DFT results

Compound & Space group & Method & Result \\
\hline
Sc$_7$Ga$_5$Ge$_6$O$_{30}$ & No. 1 & MACE-MPA-0 (machine-learned potential) & bulk modulus 137 GPa \\
ZrTa$_4$Nb$_5$ & No. 123 & DFT (r2SCAN) & Zr 4d projected DOS at the Fermi level (states/eV per Zr atom) 1.33; Ta 5d projected DOS at the Fermi level (states/eV per Ta atom) 1.07; Nb 4d projected DOS at the Fermi level (states/eV per Nb atom) 1.25 \\
Ir$_2$Ga$_2$Al & No. 71 & DFT (r2SCAN) & ΔE$_f$ -0.6 eV/atom \\
RuIn$_3$ & No. 136 & hybrid DFT (HSE06) & calculated band gap E$_g$ 0.5 eV \\
Sc$_7$CI$_{12}$ & No. 146 & r2SCAN+rVV10 & mean atomic volume 31 Å³ per atom \\
Hf3C2N & Immm & DFT (r2SCAN) & unscreened plasma frequency 5.77 eV; RMS Fermi velocity 9.43 ×10⁵ m/s; λ × ρ$_0$ 14.1 ×10⁻¹⁶ Ω m²; minimum plasma energy ħω_p 5.57 eV; largest principal plasma frequency 6.11 eV; resistivity × MFP along the best axis 13.0 ×10⁻¹⁶ Ω m² \\
ordered MgS$_{0.5}$Se$_{0.5}$ & No. 141 & evGW0@r2SCAN & calculated band gap E$_g$ 3.9 eV \\
Pd6AgGe & P4/mmm & DFT (r2SCAN) & shortest Pd–Ge distance 2.67 Å; distance between nearest palladium atoms 2.67 Å; shortest Pd–Ag distance 2.80 Å \\